| formula | symmetry | system | functional | result |
|---|---|---|---|---|
| monoclinic Rb<sub>3</sub>CeY<sub>2</sub>S<sub>6</sub> | C2/m, monoclinic | - | r²SCAN+rVV10 | field gradient Vzz (Y) 2.13 ×10²¹ V/m²; field gradient's asymmetry (Y) 0.02 |
| orthorhombic KNaGeO<sub>3</sub> | Pna2<sub>1</sub>, orthorhombic | mobile electrons | r²SCAN with spin–orbit coupling | Seebeck coefficient at 600 K (doping 1e+18 per cm³) -478 μV/K; Seebeck coefficient at 600 K (doping 1e+19 per cm³) -284 μV/K; Seebeck coefficient at 600 K (doping 1e+20 per cm³) -114 μV/K |
| trigonal Nb<sub>3</sub>Co<sub>8</sub>Al | P3m1, trigonal | neutral vacancy on the niobium sublattice (next to 1 Al, 12 Co and 3 Nb), 36-atom cell | PBEsol | density of states within about 0.4 eV of the Fermi level 1.327 states/eV per atom; spin polarisation near the Fermi level -13.16 %; net spin moment of the cell 11.7 μB; largest spin moment on one atom 0.683 μB |
| rhombohedral AlGa | R-3m, rhombohedral | -1.5% biaxial strain in the (0001) plane | r2SCAN | lattice constant a 2.886 Å; longest distance from Ga to its first shell of neighbours 2.886 Å |
| hexagonal Fe<sub>6</sub>Ge<sub>2</sub>Si | P-62m, hexagonal | (10-10) slab, top layer Fe, then Ge | r2SCAN | outer atoms move out from slab middle (Fe) -0.17 Å |
| Sr2SiSe2S2 | P21/m | electrons | r²SCAN with spin–orbit coupling | Seebeck coefficient at 900 K (doping 1e+18 per cm³) -662 μV/K; Seebeck coefficient at 900 K (doping 1e+19 per cm³) -465 μV/K; Seebeck coefficient at 900 K (doping 1e+20 per cm³) -272 μV/K; Seebeck coefficient at 900 K (doping 1e+21 per cm³) -120 μV/K |
| tetragonal Ru<sub>2</sub>HfSi | P4/mmm, tetragonal | - | r2SCAN | states at the Fermi level 0.067 per eV per atom |
| monoclinic Zn<sub>2</sub>MnO<sub>3</sub> | Cc, monoclinic | - | r²SCAN+U | energy above hull 19 meV/atom; density 5.26 g/cm³ |
| V2O3F | Cmcm | - | r²SCAN+U and HSE06 | highest polar longitudinal frequency 917 cm-1 |
| monoclinic AgZnAsS<sub>3</sub> | Cc, monoclinic | at 300 K | r2SCAN | lattice thermal conductivity (a) 0.83 W/(m K); lattice thermal conductivity (b) 0.58 W/(m K); lattice thermal conductivity (c) 0.68 W/(m K) |
| trigonal Y<sub>3</sub>ZnGa<sub>2</sub> | P-3m1, trigonal | - | r2SCAN | permittivity at 633 nm (ε1) 1.0; permittivity at 633 nm (ε2) 28 |
| orthorhombic Si<sub>2</sub>CGe | Cmm2, orthorhombic | +3% uniaxial strain along [001], other dimensions held | MACE-MPA-0 (machine-learned potential) | energy relative to the unstrained cell 5.380 meV/atom; uniaxial stress, positive in tension 3.616 GPa |